At the r2SCAN meta-GGA level, SrBe13 in Fm-3c, no. 226 shows an imaginary part of the interband dielectric function at 3 eV of 11 and an imaginary part of the interband dielectric function at 5 eV of 10. At the r2SCAN meta-GGA level, Li2La2Pr4Ga in I4/mmm (remark: 4f moments left out; the magnetic order is undecided) shows a maximum local magnetic moment of 0.24 Bohr magnetons, a magnetisation μ_0M of 0.10 T, an abs(P(E_F)) of 14 % and an energy advantage of parallel spin alignment over the best alternative arrangement of 2 meV per magnetic atom. At the r2SCAN with HSE06 band edges level, a vacancy on the oxygen sublattice in LaV2O6(IO3) in Pbcm, no. 57 (Wyckoff position 4d (0.48, 1.0, 0.25)) shows a FWHM at room temperature of the luminescence from electron capture by a centre of charge +1 of 0.55 eV. At the r2SCAN meta-GGA level, Sc3IrAg in Cmcm, no. 63 shows a ρλ along the worst axis of 34.0 ×10⁻¹⁶ Ω m² and a transport spin polarization P_t of -7 %. At the r2SCAN meta-GGA level, titanium incorporated on the iron sublattice in tavorite FeSO4F in C2/c, no. 15 (1/4 substitution) (remark: not the ground state) shows a calculated maximum gap around the Fermi energy of 1.612 eV and a calculated energy separation between the highest filled and lowest empty states of 0.000 eV. At the HSE06 hybrid DFT level, C11H20Cl3GaN2 in P-1, no. 2 shows a calculated min. direct gap of 5.28 eV and a bandgap calculated with spin–orbit coupling (SOC) of 5.22 eV. At the r2SCAN+rVV10 level, Y2ScSb2 in P4/mbm, no. 127 shows a volume scaling exponent of the magnetic moment of 0.71 and a K of 71.3 GPa. According to r2SCAN+rVV10, Ru7B3 (0001) (P6_3mc) on Cd2GeAs4 (100) (Pnma) (remark: this method failed a lab check: work of separation) has an interfacial work of separation of 2.99 J/m2. According to r2SCAN+rVV10, Pb2OClF (111) (Cmme) on CaCd2As2 (0001) (P-3m1) has an interfacial work of separation of 0.512 J/m2, a minimum atom–atom distance between film and substrate of 2.31 angstrom and an interface dipole potential step ΔV of -0.875 eV. According to r2SCAN meta-GGA, LaPdIn2 in Cmcm, no. 63 has a maximum phonon frequency of 164 cm-1, an average phonon frequency of 102 cm-1, a Debye characteristic temperature from the first moment of the phonon spectrum of 195 K, a largest frequency gap in the phonon band structure of 0 cm-1, a ZPVE of 18.9 meV/atom and a specific heat c_v at 298 K of 0.205 J g⁻¹ K⁻¹. According to PBE0, a vacancy of O next to interstitial H in Si2N2O in Cmc21 (remark: the atom fills the vacancy) has a (+1/−1) defect level above the top of the valence band of 4.14 eV. According to PBEsol+D3, Cd5HgS2Se4 in P3, no. 143 (remark: doubtful: it includes the strain energy of another functional's geometry) has an E_f of -0.5 eV/atom.